DFT results

We ran r²SCAN+rVV10 on ordered Cs1.5Rb0.5AuP in Pm, no. 6 and found that its first-order pressure coefficient of the electronic gap is -56.7 meV/GPa, its calculated V(dE_g/dV) is 1.22 eV, its calculated direct-gap volume deformation potential aV is 1.11 eV and its incompressibility K is 21.5 GPa.
When Cs2S5 in P2_12_12_1, no. 19 is calculated with r²SCAN+rVV10, the first-order pressure coefficient of the electronic gap is -46.7 meV/GPa, the calculated V(dE_g/dV) is 0.66 eV, the calculated direct-gap volume deformation potential aV is 0.67 eV and the incompressibility K is 14.1 GPa.
When alpha-PbSnF4 in P4/nmm is calculated with r²SCAN+rVV10, the first-order pressure coefficient of the electronic gap is -127 meV/GPa, the calculated V(dE_g/dV) is 4.39 eV, the calculated direct-gap volume deformation potential aV is 1.80 eV and the incompressibility K is 34.6 GPa.
We ran r²SCAN+rVV10 on LiAlCr4Te8 in F-43m, no. 216 and found that its first-order pressure coefficient of the electronic gap is -37.0 meV/GPa, its calculated V(dE_g/dV) is 1.89 eV, its calculated direct-gap volume deformation potential aV is 2.27 eV, its slope of ln(magnetic moment) vs. ln(volume) is 0.60 and its incompressibility K is 51.1 GPa.
When C16H14CdN4O2Se2 in P2_1/c, no. 14 is calculated with r²SCAN+rVV10, the first-order pressure coefficient of the electronic gap is -106 meV/GPa, the calculated V(dE_g/dV) is 1.07 eV, the calculated direct-gap volume deformation potential aV is 0.82 eV and the incompressibility K is 10.1 GPa.
When Cd4OS3 in Pmn21 is calculated with r²SCAN, the first-order pressure coefficient of the electronic gap is 25.3 meV/GPa, the calculated V(dE_g/dV) is -1.76 eV, the calculated direct-gap volume deformation potential aV is -1.76 eV and the incompressibility K is 69.6 GPa.
When Zn2SiO4 in Pnma, no. 62 is calculated with r²SCAN, the first-order pressure coefficient of the electronic gap is 32.9 meV/GPa, the calculated V(dE_g/dV) is -4.90 eV, the calculated direct-gap volume deformation potential aV is -5.87 eV and the incompressibility K is 149 GPa.
When Zn5Se4S in P3m1 is calculated with r²SCAN, the first-order pressure coefficient of the electronic gap is 57.5 meV/GPa, the calculated V(dE_g/dV) is -3.86 eV, the calculated direct-gap volume deformation potential aV is -3.86 eV and the incompressibility K is 67.1 GPa.
When GaHfSbO6 in P4_2nm, no. 102 is calculated with r²SCAN, the first-order pressure coefficient of the electronic gap is 47.4 meV/GPa, the calculated V(dE_g/dV) is -10.1 eV, the calculated direct-gap volume deformation potential aV is -10.1 eV and the incompressibility K is 213 GPa.
We ran r²SCAN on 3R-AgAlO2 and found that its first-order pressure coefficient of the electronic gap is 16.1 meV/GPa, its calculated V(dE_g/dV) is -2.76 eV, its calculated direct-gap volume deformation potential aV is 0.65 eV and its incompressibility K is 172 GPa.
We ran r²SCAN+rVV10 on ilmenite-type TlSbO3 in R-3, no. 148 and found that its first-order pressure coefficient of the electronic gap is -184 meV/GPa, its calculated V(dE_g/dV) is 4.74 eV, its calculated direct-gap volume deformation potential aV is -0.71 eV and its incompressibility K is 25.8 GPa.
We ran r²SCAN+rVV10 on C9H8O4S in P-1, no. 2 and found that its first-order pressure coefficient of the electronic gap is -65.3 meV/GPa, its calculated V(dE_g/dV) is 0.95 eV, its calculated direct-gap volume deformation potential aV is 0.96 eV and its incompressibility K is 14.5 GPa.
When Cu5Mn2O2(PO4)4 in C2, no. 5 is calculated with r²SCAN+U, the first-order pressure coefficient of the electronic gap is -45.7 meV/GPa, the calculated V(dE_g/dV) is 4.11 eV, the calculated direct-gap volume deformation potential aV is 3.23 eV, the slope of ln(magnetic moment) vs. ln(volume) is 0.13 and the incompressibility K is 89.9 GPa.
When KZn(CO3)F in P-6c2, no. 188 is calculated with r²SCAN, the first-order pressure coefficient of the electronic gap is 26.7 meV/GPa, the calculated V(dE_g/dV) is -1.66 eV, the calculated direct-gap volume deformation potential aV is -1.66 eV and the incompressibility K is 62.1 GPa.
When Ba2CoB6O12 in R-3, no. 148 is calculated with r²SCAN+U, the first-order pressure coefficient of the electronic gap is -9.8 meV/GPa, the calculated V(dE_g/dV) is 0.63 eV, the calculated direct-gap volume deformation potential aV is 0.60 eV, the slope of ln(magnetic moment) vs. ln(volume) is -0.01 and the incompressibility K is 63.9 GPa.
When C14H10MnN6Ni in C2/m is calculated with r²SCAN+rVV10, the first-order pressure coefficient of the electronic gap is -76.3 meV/GPa, the calculated V(dE_g/dV) is 0.94 eV, the calculated direct-gap volume deformation potential aV is 1.03 eV, the slope of ln(magnetic moment) vs. ln(volume) is -0.08 and the incompressibility K is 12.4 GPa.
When C4H8BNaO4 in C2/c, no. 15 is calculated with r²SCAN+rVV10, the first-order pressure coefficient of the electronic gap is 153 meV/GPa, the calculated V(dE_g/dV) is -1.79 eV, the calculated direct-gap volume deformation potential aV is -1.79 eV and the incompressibility K is 11.7 GPa.
When C4H22Cl3O10Pr in P-1 is calculated with r²SCAN+rVV10 (remark: 4f levels left out), the first-order pressure coefficient of the electronic gap is 84.4 meV/GPa, the calculated V(dE_g/dV) is -2.24 eV, the calculated direct-gap volume deformation potential aV is -2.53 eV and the incompressibility K is 26.6 GPa.
When Ba3Sr4O7 in Immm is calculated with r²SCAN, the first-order pressure coefficient of the electronic gap is -21.5 meV/GPa, the calculated V(dE_g/dV) is 1.78 eV, the calculated direct-gap volume deformation potential aV is 1.95 eV and the incompressibility K is 82.5 GPa.
When Sr2CaSe3 in Immm, no. 71 is calculated with r²SCAN+rVV10, the first-order pressure coefficient of the electronic gap is -44.7 meV/GPa, the calculated V(dE_g/dV) is 2.18 eV, the calculated direct-gap volume deformation potential aV is 1.47 eV and the incompressibility K is 48.7 GPa.
When C5H4N2O5Sr in P2_1/c, no. 14 is calculated with r²SCAN+rVV10, the first-order pressure coefficient of the electronic gap is -55.6 meV/GPa, the calculated V(dE_g/dV) is 2.61 eV, the calculated direct-gap volume deformation potential aV is 2.75 eV and the incompressibility K is 47.0 GPa.
When AgCuCrF6 in C2/c is calculated with r²SCAN+U, the first-order pressure coefficient of the electronic gap is -64.6 meV/GPa, the calculated V(dE_g/dV) is 2.87 eV, the calculated direct-gap volume deformation potential aV is 2.86 eV, the slope of ln(magnetic moment) vs. ln(volume) is 0.07 and the incompressibility K is 44.5 GPa.
When ordered Hg0.4Cd0.4Zn0.2Te in I-4m2, no. 119 is calculated with r²SCAN+rVV10, the first-order pressure coefficient of the electronic gap is 64.1 meV/GPa, the calculated V(dE_g/dV) is -2.86 eV, the calculated direct-gap volume deformation potential aV is -2.86 eV and the incompressibility K is 44.7 GPa.
We ran r²SCAN on EuSi2O2N2 in P1 and found that its first-order pressure coefficient of the electronic gap is 6.3 meV/GPa, its calculated V(dE_g/dV) is -0.72 eV, its calculated direct-gap volume deformation potential aV is -0.79 eV, its slope of ln(magnetic moment) vs. ln(volume) is 0.01 and its incompressibility K is 115 GPa.